Crystal, Symmetry, Case, Theory, "Highest power factor over relaxation time (with a coefficient of at least 100 microvolt per K, 300 K) [×10¹⁰ W/(m K² s)]"
Al2SeO6, Pnnm, electrons, HSE06 + SOC, 3.3